DFT results

AlAs/InxAl1−xP (x = 0.8125) heterojunction on a (001) In0.8125Al0.1875P substrate
functional: HSE06+SOC
conduction band offset E_c(In0.8125Al0.1875P) − E_c(AlAs): -0.0665 eV
valence band offset E_v(AlAs) − E_v(In0.8125Al0.1875P): 0.123 eV
calculated band gap of AlAs: 1.77 eV
calculated band gap of In0.8125Al0.1875P: 1.82 eV

non-crystalline Si0.64Al0.25P0.11O1.93
functional: r²SCAN+rVV10
remark: a learned potential made the glass
ρ: 2.31 g/cm^3

Y-Mg-Au compound YMg2Au2 (P21/m, monoclinic)
functional: r2SCAN
maximum ρλ over the transport axes: 22.7 ×10⁻¹⁶ Ω m²

gold indium antimonide Au4InSb (P2/c, monoclinic)
functional: r2SCAN
real part ε_1 of the complex permittivity for 633 nm light: -18
imaginary part of the dielectric constant at a wavelength of 633 nm: 19